Calculations on Pt2SbTe2 (P63/mmc) (spin-orbit: if heavy) with the bands' velocities (r²SCAN, with PBEsol's spin-orbit correction) yield a plasma energy ħω_p calculated with r2SCAN, including any SOC shift of 3.02 eV.